- TlNbO4 (P2/c): r²SCAN, harmonic upper-to-lower edge frequency ratio of the lowest phonon band gap (r2SCAN, 1 if no gap) 1, E_ZPE (r2SCAN) 62.0 meV atom⁻¹, r2SCAN phonon entropy S_ph(298 K) 131.4 J/(mol K)
- Ba2Nb5O9 (P4/mmm), ε_biax = +3% in the (001) plane: PBEsol+DMFT electronic specific heat coefficient C_el/T 11.76 mJ/(mol K²)
- Co3PtAl2 (Cm): PBEsol+DMFT electronic specific heat coefficient C_el/T 34.008 mJ/(mol K²)
- ZrWN2 (Pnma): r²SCAN, harmonic, at constant volume constant-volume heat capacity at 298 K (r2SCAN, harmonic approximation) 76.8 J/(mol K)
- Ti2ZnN (P63/mmc), +1% biaxial strain in the (0001) plane: PBEsol+DMFT electronic specific heat coefficient C_el/T 5.060 mJ/(mol K²)
- monoclinic Pb3(PO4)2 (C2/c): r²SCAN+rVV10 C_V,m at 50 K 79 J/(mol K), C_V,m at 100 K 136 J/(mol K), C_V,m at 200 K 198 J/(mol K), C_V,m at 298 K 235 J/(mol K), C_V,m at 600 K 290 J/(mol K), C_V,m at 1000 K 311 J/(mol K); vs measured: heat capacity 61.25 cal/(mol K) (298 K)
- Hf6AuAs2 (P-62m): DFT (r2SCAN) energy above the convex hull 80 meV atom⁻¹, cohesive energy per atom 5.94 eV per atom, electronic DOS g(E_F) 0.50 per eV per atom, unrenormalised electronic heat capacity coefficient 10.53 mJ/(mol K²), crystal density 13.28 g/cm3, SOC-corrected formation energy -0.696 eV per atom
- CaRhPd2In4 (R-3m): DFT (r2SCAN) energy above the convex hull 97 meV atom⁻¹, cohesive energy per atom 3.70 eV per atom, electronic DOS g(E_F) 0.42 per eV per atom, unrenormalised electronic heat capacity coefficient 7.84 mJ/(mol K²), crystal density 7.98 g/cm3
- Y5PtSb2 (Pnma): r²SCAN+rVV10 energy above the convex hull 0.0 meV atom⁻¹, cohesive energy per atom 5.31 eV per atom, electronic DOS g(E_F) 0.46 per eV per atom, unrenormalised electronic heat capacity coefficient 8.64 mJ/(mol K²), crystal density 6.77 g/cm3, SOC-corrected formation energy -1.126 eV per atom
- Co3Si (Fm-3m): PBEsol+DMFT electronic specific heat coefficient C_el/T 92.92 mJ/(mol K²)
- Gd2Cu2Tl (Cmmm): DFT (r2SCAN) energy above the convex hull 0.0 meV atom⁻¹, cohesive energy per atom 3.90 eV per atom, electronic DOS g(E_F) 0.69 per eV per atom, unrenormalised electronic heat capacity coefficient 8.05 mJ/(mol K²), crystal density 9.75 g/cm3, SOC-corrected formation energy -0.341 eV per atom
- Nd4ZnSe3 (I4/mmm), element: Zn: r²SCAN, harmonic, at constant volume constant-volume heat capacity at 298 K (r2SCAN, harmonic approximation) 192.8 J/(mol K)
- HfZr2Ni3PdAs4 (Pm): DFT (r2SCAN) energy above the convex hull 42 meV atom⁻¹, cohesive energy per atom 5.14 eV per atom, electronic DOS g(E_F) 0.16 per eV per atom, unrenormalised electronic heat capacity coefficient 4.2 mJ/(mol K²), crystal density 8.64 g/cm3, SOC-corrected formation energy -0.840 eV per atom
- TaTe3 (P2_1/m): r²SCAN+rVV10 energy above the convex hull 58 meV atom⁻¹, cohesive energy per atom 4.25 eV per atom, electronic DOS g(E_F) 0.26 per eV per atom, unrenormalised electronic heat capacity coefficient 2.48 mJ/(mol K²), crystal density 8.28 g/cm3, SOC-corrected formation energy -0.285 eV per atom
- Sc3Al5O12 (Ia-3d): DFT (r2SCAN) vibrational entropy at 50 K 6 J/(mol K), vibrational entropy at 100 K 42 J/(mol K), vibrational entropy at 200 K 158 J/(mol K), vibrational entropy at 298 K 276 J/(mol K), vibrational entropy at 600 K 554 J/(mol K), vibrational entropy at 1000 K 792 J/(mol K)
- Mg2Ag3Au2 (C2/m): DFT (r2SCAN) energy above the convex hull 58 meV atom⁻¹, cohesive energy per atom 2.99 eV per atom, electronic DOS g(E_F) 0.25 per eV per atom, unrenormalised electronic heat capacity coefficient 4.06 mJ/(mol K²), crystal density 10.43 g/cm3, SOC-corrected formation energy -0.294 eV per atom